At the HSEsol level, spinel FeCr2S4 (space group Fd-3m) shows a volume of the conventional unit cell of 979.4 Å³ and a number of formula units Z of 8.
According to DFT-PBEsol, Fe3GaO6 (space group R3, No. 146) has a volume of the conventional unit cell (hexagonal axes) of 274.9 Å³ and a number of formula units Z of 3.
At the r2SCAN+D3(BJ)-ATM level, ZnCl2 (space group R-3m) shows a volume of the conventional unit cell (hexagonal axes) of 191.1 Å³ and a number of formula units Z of 3.
According to DFT-PBEsol, Sc2Al3SiGe (space group P1) has a volume of the conventional unit cell of 119.0 Å³ and a number of formula units Z of 1.
At the vdW-DF3-opt2 level, B4Cr3 (space group Immm, No. 71) shows a volume of the conventional unit cell (14 atoms) of 110.3 Å³ and a volume per atom of 7.880 Å³.
According to SevenNet-0 (machine-learned potential), Mg3O8V2 (space group R-3m, No. 166) has a volume of the conventional unit cell (hexagonal axes) of 446.4 Å³ and a number of formula units Z of 3.
According to DFT (LDA), O2Zr (space group C2/m, No. 12) has a volume of the conventional unit cell of 260.3 Å³ and a number of atoms in the cell of 18.
At the DFT-PBEsol level, Ba2BiLaO6 (space group C2/m, No. 12) shows a volume of the conventional unit cell (20 atoms) of 334.9 Å³.
At the rVV10 level, NbTaS3Se (space group P3m1) shows a volume of the conventional unit cell (6 atoms) of 123.4 Å³.
According to DFT (r2SCAN), SC16 AlAs has a volume of the conventional unit cell of 338.3 Å³ and a number of atoms in the cell of 16.
At the r2SCAN+rVV10 level, BiTe2 (space group C2/m, No. 12) shows a volume of the conventional unit cell (Z = 4) of 419.3 Å³ and a volume per atom of 34.94 Å³.
According to TPSS, PdPt (space group P-6m2, No. 187) has a volume of the conventional unit cell of 30.31 Å³ and a number of atoms in the cell of 2.
According to rev-vdW-DF2, Y2HfB6 (space group R-3m) has a volume of the conventional unit cell (hexagonal axes, Z = 3) of 302.6 Å³.
According to DFT (r2SCAN), Mg4Sc4ZnCu (space group Cmmm) has a volume of the conventional unit cell of 419.9 Å³ and a number of formula units Z of 2.
At the PET-MAD-S 1.6+D3(BJ) (machine-learned potential) level, As4Li6LuY (space group C2/m, No. 12) shows a volume of the conventional unit cell of 398.4 Å³ and a number of atoms in the cell of 24.
According to DFT-PBEsol, MoW4 (space group R-3m, No. 166) has a volume of the conventional unit cell (hexagonal axes, 15 atoms) of 234.9 Å³.
According to DFT-PBEsol, Hg4MgSe3Te2 (space group R3m, No. 160) has a volume of the conventional unit cell (hexagonal axes) of 921.2 Å³ and a number of formula units Z of 3.
At the MACE-MPA-0 (machine-learned potential) level, YCr2Ga2 (space group I4/mmm) shows a volume of the conventional unit cell of 180.5 Å³ and a number of atoms in the cell of 10.
At the DFT (r2SCAN) level, AuGaZr (space group F-43m, No. 216) shows a volume of the conventional unit cell of 245.9 Å³ and a number of formula units Z of 4.
According to r2SCAN+rVV10, AsCd2Sb (space group Pca2_1, No. 29) has a volume of the conventional unit cell of 417.9 Å³, a number of atoms in the cell of 16 and a volume per atom of 26.12 Å³.
According to vdW-DF-cx, AlTe (space group Fm-3m) has a volume of the conventional unit cell (8 atoms) of 197.0 Å³ and a volume per atom of 24.63 Å³.
According to hybrid DFT (HSE06), GaMgPdY (space group F-43m, No. 216) has a volume of the conventional unit cell (16 atoms) of 314.4 Å³ and a volume per atom of 19.65 Å³.
At the DFT (r2SCAN) level, AlCd2KO4 (space group I-42m, No. 121) shows a volume of the conventional unit cell (16 atoms) of 231.0 Å³ and a volume per atom of 14.44 Å³.
According to DFT-PBEsol, Ge2Pd3Pt (space group P-6m2, No. 187) has a volume of the conventional unit cell (Z = 1) of 88.64 Å³ and a volume per atom of 14.77 Å³.
According to DFT (r2SCAN), LiSc4Zn5 (space group C2/m, No. 12) has a volume of the conventional unit cell of 357.4 Å³ and a number of atoms in the cell of 20.
At the PET-OMAD-S (machine-learned potential) level, Bi6GaTl5 (space group I4/mmm, No. 139) shows a volume of the conventional unit cell of 690.3 Å³ and a number of formula units Z of 2.
According to DFT (r2SCAN), AgPd8V2 (space group C2/m, No. 12) has a volume of the conventional unit cell (Z = 2) of 327.8 Å³.
At the PET-OMat-S (machine-learned potential) level, CsTl2NbTe4 (space group I-42m) shows a volume of the conventional unit cell of 672.5 Å³ and a number of formula units Z of 2.
At the MACE-MPA-0 (machine-learned potential) level, Ca3Ge2Ni7 (space group R-3m, No. 166) shows a volume of the conventional unit cell (hexagonal axes) of 556.5 Å³ and a number of formula units Z of 3.
According to hybrid DFT (HSE06), Au3Ta (space group P4/nmm, No. 129) has a volume of the conventional unit cell of 141.1 Å³ and a number of atoms in the cell of 8.
According to DFT (r2SCAN), Al2Ga2PSb3 (space group Pmm2, No. 25) has a volume of the conventional unit cell (8 atoms) of 214.1 Å³.
According to DFT (r2SCAN), BiCa4Sb3 (space group Pm-3m, No. 221) has a volume of the conventional unit cell of 265.0 Å³ and a number of formula units Z of 1.